Q: What does r2SCAN+rVV10 give for NiAs-type cobalt monoantimonide?
A: The cell volume is 66.04 Å³ and the number of atoms in the cell is 4.

Q: What does DFT (PBEsol) give for AlGaSc2Se6 (Cm)?
A: The cell volume is 455.0 Å³, the number of formula units Z is 2 and the volume per atom is 22.75 Å³.

Q: What does DFT-LDA give for MoNbN (P4/nmm)?
A: The cell volume (6 atoms) is 72.89 Å³ and the volume per atom is 12.15 Å³.

Task: estimate the r2SCAN meta-GGA result for MgBaS4 (P4/nbm).
Answer: cell volume (Z = 2) 265.6 Å³

Q: What does HSE06+D3 give for Bi2STeCl2 (P3m1)?
A: The cell volume (Z = 1) is 187.1 Å³.

Q: What does WC give for Li3Sb (Pm-3n)?
A: The cell volume is 142.6 Å³, the number of atoms in the cell is 8 and the volume per atom is 17.83 Å³.

Q: What does r2SCAN meta-GGA give for Sn3Zn3Sr (R-3m)?
A: The cell volume (hexagonal axes, Z = 6) is 1016 Å³.

Task: estimate the r2SCAN meta-GGA result for Pd5Pb2Se6 (R-3m).
Answer: cell volume (hexagonal axes) 841.2 Å³ and number of formula units Z 3

Task: estimate the r2SCAN+D3 result for calcite-type vanadium(III) borate.
Answer: cell volume (hexagonal axes, Z = 6) 266.1 Å³

Q: What does PBE+U give for MoCr6Ca4O16 (Fmm2)?
A: The cell volume (108 atoms) is 1833 Å³.

Q: What does DFT (PBEsol) give for cadmium monoxide (CdO) (Pm-3n)?
A: The cell volume is 240.7 Å³, the number of formula units Z is 6 and the volume per atom is 20.06 Å³.

Q: What does MACE-MPA-0+D3(BJ) (machine-learned potential) give for tin(IV) oxide (SnO2) (P3221)?
A: The cell volume (9 atoms) is 142.3 Å³ and the volume per atom is 15.81 Å³.

Q: What does PET-OMat-S (machine-learned potential) give for ordered Sn0.1Si0.4Ge0.5 (I-4m2)?
A: The cell volume (20 atoms) is 467.4 Å³ and the volume per atom is 23.37 Å³.

Q: What does HSE06 hybrid DFT give for RhTa (Pmma)?
A: The cell volume is 186.4 Å³ and the number of formula units Z is 6.

Task: estimate the r2SCAN+rVV10 result for Pb2(CN2)S (C2/m).
Answer: cell volume (24 atoms) 458.2 Å³

Q: What does r2SCAN+rVV10 give for SnNi2Y2 (Immm)?
A: The cell volume (10 atoms) is 196.0 Å³ and the volume per atom is 19.60 Å³.